Computed values

- V4Pd4AgAu3 [C2]: PBEsol+DMFT largest lasting moment of a d shell in the paramagnet 0.953 μB, largest instantaneous moment of a d shell 2.250 μB, mass enhancement of the quasiparticles 1.749
- Ba2IrCuO6 [I4/m]: PBEsol+DMFT largest lasting moment of a d shell in the paramagnet 0.838 μB, largest instantaneous moment of a d shell 0.959 μB